Task: estimate the r2SCAN with HSE06 band edges result for a substitutional molybdenum impurity at the arsenic site (MoAs) in AlAsO$_{4}$ in P3$_{1}$21.
Answer: N$_{unpaired}$ (q = +1) 0.00 and N$_{unpaired}$ (q = 0) 1

Q: What does r²SCAN give for Zn$_{5}$Ni$_{6}$V in Cmmm?
A: The DOS(E$_{F}$) is 0.57 per eV per atom.

Task: estimate the HSE06 result for MoFe$_{2}$Sr$_{3}$O$_{9}$ in P$\bar{3}$m1.
Answer: calculated bandgap energy 2.96 eV

Task: estimate the r²SCAN result for PtZrGe in F$\bar{4}$3m.
Answer: electron density-of-states effective mass 2.4 m_0, N$_{c}$ at 300 K 9.5e+19 cm^-3, splitting between the lowest and second-lowest conduction bands 0.42 eV, effective mass (holes) 0.69 m_0, DOS effective mass m*$_{DOS}$ (holes) 2.5 m_0 and valence band effective density of states N$_{v}$ at 300 K 9.7e+19 cm^-3